Computed values

trigonal AuInAsI (P3m1) / PBE+D3(BJ) / conventional cell volume (4 atoms) 117.1 Å³
triclinic Cs9Ni8O17 (P-1) / r²SCAN / unit cell volume 760.6 Å³ / number of formula units Z 1 / volume per atom 22.37 Å³
Na2TiMn2As2O2 (I4/mmm) / r²SCAN / volume of the conventional unit cell 268.9 Å³ / number of atoms in the cell 18
trigonal InAl2N3 (P3m1) / r²SCAN / unit cell volume 72.35 Å³ / number of atoms in the cell 6
hexagonal CaAg2Sn3 (P6/mmm) / BLYP / unit-cell volume 173.2 Å³ / number of atoms in the cell 6
trigonal Pb3Sn3S2Se4 (P-3m1) / r²SCAN / unit-cell volume (Z = 1) 329.1 Å³ / volume per atom 27.42 Å³
rhombohedral HfTa2VC3 (R3m) / BEEF-vdW / unit cell volume (hexagonal axes) 256.9 Å³ / number of formula units Z 3
tetragonal YbHfWO6 (P4mm) / PBEsol / unit cell volume 119.9 Å³ / number of formula units Z 1